- Ti$_{3}$Zn$_{2}$Ge (titanium zinc germanide) [P4/mmm, #123]: SOGGA magnetic moment 0.15 μB/formula unit
- NaFeI$_{4}$ (sodium iron iodide) [I$\bar{4}$, #82]: r2SCAN+U+rVV10 magnetic moment 0.00 μB/formula unit
- Fe-Pt-Pd-Ni compound Fe$_{6}$PtPdNi$_{2}$ [P4mm, #99]: AM05 (remark: another spin order may be lower) magnetic moment 18.64 μB/formula unit
- ScCr$_{2}$Nb$_{3}$N$_{6}$ (scandium chromium niobium nitride) [P6$_{3}$/mcm, #193]: DFT (r2SCAN) magnetic moment 0.00 μB/formula unit
- TiIrBr6 [C2/c]: DFT (r2SCAN) (remark: another spin order may be lower) magnetic moment 1.00 μB/formula unit
- Mn-Al compound Mn$_{3}$Al [Fm$\bar{3}$m, #225]: WC (remark: not the ground state) magnetic moment 5.99 μB/formula unit
- Li$_{2}$SnCl$_{6}$ (lithium tin chloride) [P$\bar{3}$1c, #163]: DFT (r2SCAN) magnetic moment 0.00 μB/formula unit
- Fe-Ir-Al compound FeIr$_{2}$Al$_{3}$ [P4/mmm, #123]: r2SCAN+SOC magnetic moment 0.11 μB/formula unit
- ZnAl4P4S [P3m1]: hybrid DFT (HSE06) magnetic moment 0.00 μB/formula unit
- CaEuSi$_{4}$ (calcium europium silicide) [I$\bar{4}$m2, #119]: DFT (r2SCAN) magnetic moment 0.00 μB/formula unit
- CoLa$_{2}$SiO$_{6}$ [P4/mmm, #123]: HSEsol (remark: another spin order may be lower) magnetic moment 1.00 μB/formula unit
- arsenopyrite FeAsS: DFT (r2SCAN) magnetic moment 0.00 μB/formula unit
- RbNbOBr4 [C2]: r2SCAN+rVV10 magnetic moment 0.00 μB/formula unit
- Yb-Ag-Bi compound YbAgBi [P6$_{3}$mc, #186]: r2SCAN+rVV10 magnetic moment 0.00 μB/formula unit
- Magnéli phase V$_{5}$O$_{9}$ [P$\bar{1}$, #2]: r2SCANh magnetic moment 7.0 μB/formula unit
- Mn-Co-Ni-Sn compound Mn$_{4}$Co$_{4}$NiSn [R$\bar{3}$m, #166]: DFT-PBE magnetic moment 18.0 μB/formula unit